[r2SCAN+rVV10] AgCoS2 (R3m, no. 160): unit cell volume (hexagonal axes, Z = 3) = 193.8 Å³
[r2SCAN] V2Mo (I4/mmm, no. 139): unit cell volume (6 atoms) = 83.69 Å³
[SevenNet-0 (machine-learned potential)] GaAl4NAs4 (Imm2, no. 44): volume of the unit cell (20 atoms) = 412.5 Å³
[r2SCAN] RuPdAs6 (Pn-3, no. 201): conventional cell volume (32 atoms) = 625.0 Å³
[PBEsol] Sc2S3 (R-3, no. 148): cell volume V (hexagonal axes, 30 atoms) = 631.6 Å³, volume per atom = 21.05 Å³
[MACE-MPA-0 (machine-learned potential)] TaWC2 (Pmm2, no. 25): volume of the conventional unit cell = 43.30 Å³, number of formula units Z = 1, volume per atom = 10.82 Å³
[r2SCAN] Y17Zr6TiO36 (P1, no. 1): volume of the unit cell (60 atoms) = 858.0 Å³
[r2SCAN] LiAsSe2 (Cc): unit cell volume (16 atoms) = 365.0 Å³
[PBEsol] AuSnSb (C2): unit cell volume = 329.3 Å³, number of formula units Z = 4
[PBEsol] HfZrSi2 (P21/c, no. 14): conventional cell volume = 271.6 Å³, number of formula units Z = 4
[PET-OMAD-S (machine-learned potential)] Cu2ZrN2 (P-3m1): unit cell volume (5 atoms) = 53.83 Å³
[PBE] SrTiO3 (Imma, no. 74): unit cell volume (Z = 4) = 244.5 Å³, volume per atom = 12.23 Å³
[r2SCAN] LuCuSe2 (C2/m, no. 12): volume of the conventional unit cell (Z = 4) = 356.5 Å³
[r2SCAN] CdAlSbS (R3m, no. 160): cell volume (hexagonal axes) = 327.5 Å³, number of formula units Z = 3, volume per atom = 27.29 Å³
[LDA] NiCo3 (Pm-3m, no. 221): conventional cell volume = 40.22 Å³, number of formula units Z = 1, volume per atom = 10.06 Å³
[RPBE] Cd3CSe (Pmmm, no. 47): unit cell volume = 113.6 Å³, number of formula units Z = 1